Computed values

WC run on AlB2-type yttrium disilicide finished: volume of the conventional unit cell (Z = 1) = 56.01 Å³
PBEsol run on NbFeZn2 (space group P4/mmm) finished: conventional cell volume (4 atoms) = 55.67 Å³
MACE-MPA-0 (machine-learned potential) run on HfNb2Mo3N6 (space group P312, trigonal) finished: volume of the conventional unit cell (Z = 1) = 129.0 Å³, volume per atom = 10.75 Å³
r²SCAN+rVV10 run on Cu2CTe3 (space group P21/m) finished: volume of the conventional unit cell (Z = 12) = 1632 Å³
r²SCAN+rVV10 run on C28H34CuN4O6 (space group P-1, triclinic) finished: cell volume = 665.8 Å³, number of atoms in the cell = 73
r2SCAN run on Ti3SiGe5 (space group C2) finished: volume of the conventional unit cell = 278.7 Å³, number of atoms in the cell = 18, volume per atom = 15.48 Å³
MACE-MPA-0 (machine-learned potential) run on Ba3SrSn4O12 (space group Pmm2, orthorhombic) finished: volume of the unit cell (20 atoms) = 288.9 Å³
r2SCAN run on Hf3N2 (space group Immm, orthorhombic) finished: cell volume = 139.4 Å³, number of formula units Z = 2
r²SCAN+rVV10 run on AgPdBr3 (space group P-1, triclinic) finished: unit cell volume (10 atoms) = 263.2 Å³
GAM run on WMo (space group Cmmm, orthorhombic) finished: cell volume (4 atoms) = 63.33 Å³, volume per atom = 15.83 Å³
MACE-MPA-0 (machine-learned potential) run on Zn2CdHgS4 (space group P-42m, tetragonal) finished: volume of the unit cell = 185.7 Å³, number of formula units Z = 1
PBE run on In2Mn2N3Cl3 (space group P-6m2) finished: conventional cell volume = 170.6 Å³, number of formula units Z = 1, volume per atom = 17.06 Å³
PBEsol+U run on Ba2HfZrO6 (space group P4/mmm, tetragonal) finished: volume of the conventional unit cell = 144.9 Å³, number of formula units Z = 1, volume per atom = 14.49 Å³
PBEsol run on Ca4Ta2O9 (space group P63/m, hexagonal) finished: unit cell volume = 411.1 Å³, number of formula units Z = 2
r2SCAN run on Zr21S8 (space group I4/m, tetragonal) finished: unit-cell volume (Z = 2) = 1148 Å³, volume per atom = 19.79 Å³
LDA run on CeMoO4Cl (space group Pc, monoclinic) finished: volume of the conventional unit cell (28 atoms) = 404.3 Å³
PBEsol run on Ba2Lu2O5 (space group P4/mmm, tetragonal) finished: cell volume V = 151.3 Å³, number of formula units Z = 1
r2SCAN run on YAuIn2 (space group Cmcm, orthorhombic) finished: cell volume V (Z = 4) = 366.2 Å³
r²SCAN+D4 run on α-tin monoselenide (space group Pnma, orthorhombic) finished: volume of the unit cell = 223.8 Å³, number of atoms in the cell = 8, volume per atom = 27.98 Å³
PBEsol run on Cu3Al2 (space group R-3m, rhombohedral) finished: volume of the unit cell (hexagonal axes) = 194.9 Å³, number of formula units Z = 3
r2SCAN run on Hf3PAs (space group Cmcm) finished: unit cell volume (Z = 4) = 388.3 Å³
r²SCAN+rVV10 run on C18H24Au2Cl2N8P2 (space group P-1) finished: volume of the unit cell (Z = 1) = 609.3 Å³, volume per atom = 10.88 Å³
PBEsol run on antimony arsenide (SbAs) (space group R3m, rhombohedral) finished: volume of the unit cell (hexagonal axes, 6 atoms) = 150.3 Å³
r²SCAN+D3(BJ) run on VSCl (space group C2/m, monoclinic) finished: cell volume V (12 atoms) = 218.4 Å³, volume per atom = 18.20 Å³
MACE-MPA-0 (machine-learned potential) run on InAl3Sb4 (space group Pmm2) finished: unit-cell volume = 250.3 Å³, number of formula units Z = 1
HSE06 run on Ga2Al2TeSe5 (space group P1, triclinic) finished: conventional cell volume = 270.4 Å³, number of formula units Z = 1
MACE-MPA-0+D3(BJ) (machine-learned potential) run on RhClBr2 (space group C2/m) finished: cell volume = 401.3 Å³, number of atoms in the cell = 16
r2SCAN run on CrRu6Ga5 (space group Immm) finished: volume of the conventional unit cell = 323.5 Å³, number of atoms in the cell = 24
r²SCAN+U run on Ta2VO6 (space group C2/m, monoclinic) finished: unit cell volume (18 atoms) = 225.9 Å³
LDA run on PdTl2Si2 (space group P-3m1) finished: volume of the conventional unit cell (5 atoms) = 104.9 Å³
r2SCAN run on Sr2C3 (space group I-43d, cubic) finished: unit cell volume (40 atoms) = 726.4 Å³
r2SCAN run on SrMg2N2 (space group P-3m1, trigonal) finished: cell volume = 71.70 Å³, number of atoms in the cell = 5